We ran HISS on BaBiAs [P21/m] (in the unit cell of BaSbAs) (remark: doubtful) and found that its average DOS within approximately ±0.2 eV of the Fermi level is 0.268 states/eV per atom.

When K2Cu3As4O12 [C2/m] is calculated with HSE06, the max abs(m) in Cu atomic spheres is 0.76 μB.